Within r2SCAN, Pd4Au3Pb (Fmmm, orthorhombic) is found to have a cell volume of 540.5 Å³ and a number of formula units Z of 4. Ni2MnGa (I4/mmm, tetragonal) was studied in r2SCAN, where its cell volume (Z = 2) equals 95.92 Å³. Within r2SCAN+rVV10, rock-salt barium monotelluride (Fm-3m, cubic) is found to have a cell volume (Z = 4) of 346.5 Å³ and a volume per atom of 43.31 Å³. HfTiTa2Si4 (Pmmm, orthorhombic) was studied in MACE-MPA-0 (machine-learned potential), where its cell volume equals 126.6 Å³ and its number of atoms in the cell equals 8. Within PET-OMat-S (machine-learned potential), SnTiO3 (R-3, rhombohedral) is found to have a cell volume (hexagonal axes) of 474.3 Å³ and a number of formula units Z of 6. Y3AgSnS7 (P63) was studied in r2SCAN, where its cell volume equals 519.4 Å³, its number of formula units Z equals 2 and its volume per atom equals 21.64 Å³. Within r2SCAN+rVV10, Sr3CaPo4 (Cmmm, orthorhombic) is found to have a cell volume of 611.4 Å³, a number of formula units Z of 2 and a volume per atom of 38.21 Å³. Cu4Zn2SiGeS8 (C2) was studied in PBEsol, where its cell volume equals 572.6 Å³ and its number of formula units Z equals 2. Within MACE-MPA-0 (machine-learned potential), SrMg2Hf2O7 (I4/mmm, tetragonal) is found to have a cell volume of 306.9 Å³ and a number of formula units Z of 2. Within PET-OMAD-S (machine-learned potential), Cu2HgSnS2Se2 (Fmm2, orthorhombic) is found to have a cell volume of 716.7 Å³, a number of formula units Z of 4 and a volume per atom of 22.40 Å³. Within r2SCAN+U, CaFe16Ge7O32 (Cm, monoclinic) is found to have a cell volume of 1225 Å³ and a number of atoms in the cell of 112. Within r2SCAN, MnGe3SSe3 (Cm, monoclinic) (remark: not the ground state) is found to have a cell volume (16 atoms) of 346.7 Å³ and a volume per atom of 21.67 Å³. Within HSE06, Zn5BeSe4Br4 (P-42m, tetragonal) is found to have a cell volume of 379.4 Å³ and a number of atoms in the cell of 14. Y2PtTe (R3m) was studied in r2SCAN, where its cell volume (hexagonal axes, Z = 3) equals 328.7 Å³. Within PBEsol, RuNiSi4 (R-3m, rhombohedral) is found to have a cell volume (hexagonal axes, Z = 3) of 250.1 Å³. Ta4Cr3 (I4/mmm, tetragonal) was studied in r2SCAN, where its cell volume (14 atoms) equals 211.9 Å³.